InAlSeS2 in Cmc21, electrons | HSE06+SOC | (S²σ/τ)_max at room temperature: 4.8 ×10¹⁰ W/(m K² s) | (S²σ/τ)_max at T = 600 K: 14 ×10¹⁰ W/(m K² s) | (S²σ/τ)_max at T = 900 K: 25 ×10¹⁰ W/(m K² s)
BaYSe2F in P4/mmm, electrons | r2SCAN+SOC | (S²σ/τ)_max at room temperature: 3.6 ×10¹⁰ W/(m K² s) | (S²σ/τ)_max at T = 600 K: 12 ×10¹⁰ W/(m K² s) | (S²σ/τ)_max at T = 900 K: 25 ×10¹⁰ W/(m K² s)
cadmium antimonide (CdSb2) in #98, electrons as charge carriers | HSE06+SOC | max. power factor/τ (Seebeck magnitude ≥ 100 μV/K, T = 300 K): 2.1 ×10¹⁰ W/(m K² s) | max. power factor/τ (Seebeck magnitude ≥ 100 μV/K, T = 600 K): 9.5 ×10¹⁰ W/(m K² s) | max. power factor/τ (Seebeck magnitude ≥ 100 μV/K, T = 900 K): 19 ×10¹⁰ W/(m K² s)
tungsten oxide (WO3) in #221, electrons as charge carriers | HSE06+SOC | max. power factor/τ (Seebeck magnitude ≥ 100 μV/K, T = 300 K): 13 ×10¹⁰ W/(m K² s)
yttrium niobium oxide (Y3NbO7) in #20, holes | r2SCAN+SOC | (S²σ/τ)_max at room temperature: 6.8 ×10¹⁰ W/(m K² s) | (S²σ/τ)_max at T = 600 K: 17 ×10¹⁰ W/(m K² s) | (S²σ/τ)_max at T = 900 K: 23 ×10¹⁰ W/(m K² s)
BaSe2S in #113, electrons as charge carriers | HSE06+SOC | (S²σ/τ)_max at room temperature: 5.5 ×10¹⁰ W/(m K² s) | (S²σ/τ)_max at T = 600 K: 18 ×10¹⁰ W/(m K² s) | (S²σ/τ)_max at T = 900 K: 34 ×10¹⁰ W/(m K² s)
LiLa2HO3 in Immm, holes | HSE06+SOC | (S²σ/τ)_max at room temperature: 9.2 ×10¹⁰ W/(m K² s) | (S²σ/τ)_max at T = 600 K: 18 ×10¹⁰ W/(m K² s) | (S²σ/τ)_max at T = 900 K: 25 ×10¹⁰ W/(m K² s)
Cu2MgSnTe4 in I-42m, electrons | r2SCAN+SOC (remark: The undoped crystal's own electrons and holes change the coefficient by 10 μV/K or more up to 10¹⁹ per cm³ at 600 K and up to 10²⁰ at 900 K, and the second set's often at heavier doping and lower temperature too. Those values hang on the gap, and on giving electrons and holes the same relaxation time. r2SCAN usually makes a gap too narrow. HSE06 gives these bands a gap of 0.75 eV) | max. power factor/τ (Seebeck magnitude ≥ 100 μV/K, T = 600 K): 14 ×10¹⁰ W/(m K² s)
tetragonal InTe in #140, electrons as charge carriers | HSE06+SOC | (S²σ/τ)_max at room temperature: 13 ×10¹⁰ W/(m K² s) | (S²σ/τ)_max at T = 600 K: 39 ×10¹⁰ W/(m K² s) | (S²σ/τ)_max at T = 900 K: 69 ×10¹⁰ W/(m K² s)
glauberite (Na2Ca(SO4)2), holes | HSE06+SOC (remark: The holes are so heavy that they may hop rather than move in bands, which the calculation assumes) | (S²σ/τ)_max at room temperature: 10 ×10¹⁰ W/(m K² s) | (S²σ/τ)_max at T = 600 K: 11 ×10¹⁰ W/(m K² s) | (S²σ/τ)_max at T = 900 K: 9.4 ×10¹⁰ W/(m K² s)
SrRh2Ga2 in Fddd, holes | HSE06+SOC | max. power factor/τ (Seebeck magnitude ≥ 100 μV/K, T = 300 K): 43 ×10¹⁰ W/(m K² s)
LaGaO3 in I4/mcm, holes | HSE06+SOC | (S²σ/τ)_max at room temperature: 48 ×10¹⁰ W/(m K² s) | (S²σ/τ)_max at T = 600 K: 78 ×10¹⁰ W/(m K² s) | (S²σ/τ)_max at T = 900 K: 92 ×10¹⁰ W/(m K² s)
Ba2AgScO4 in P4/mmm, holes | HSE06+SOC | (S²σ/τ)_max at room temperature: 22 ×10¹⁰ W/(m K² s) | (S²σ/τ)_max at T = 600 K: 46 ×10¹⁰ W/(m K² s) | (S²σ/τ)_max at T = 900 K: 57 ×10¹⁰ W/(m K² s)
In7RhGeO8 in #216, electrons as charge carriers | HSE06+SOC | (S²σ/τ)_max at room temperature: 1.8 ×10¹⁰ W/(m K² s) | (S²σ/τ)_max at T = 600 K: 4.9 ×10¹⁰ W/(m K² s) | (S²σ/τ)_max at T = 900 K: 8.8 ×10¹⁰ W/(m K² s)
hafnium copper phosphide (HfCu2P2) in #164, holes | r2SCAN+SOC (remark: The undoped crystal's own electrons and holes change the coefficient by 10 μV/K or more up to 10²¹ per cm³ at 300 K, up to 10²¹ at 600 K and up to 10²¹ at 900 K, and the second set's often at heavier doping and lower temperature too. Those values, of which some even have their sign reversed, hang on the overlap, and on giving electrons and holes the same relaxation time. r2SCAN can close a real gap) | (S²σ/τ)_max at room temperature: 0.23 ×10¹⁰ W/(m K² s) | (S²σ/τ)_max at T = 600 K: 1.0 ×10¹⁰ W/(m K² s) | (S²σ/τ)_max at T = 900 K: 2.8 ×10¹⁰ W/(m K² s)
lead zirconium oxide (PbZrO3) in #62, electrons as charge carriers | r2SCAN+SOC | max. power factor/τ (Seebeck magnitude ≥ 100 μV/K, T = 300 K): 2.9 ×10¹⁰ W/(m K² s) | max. power factor/τ (Seebeck magnitude ≥ 100 μV/K, T = 600 K): 19 ×10¹⁰ W/(m K² s)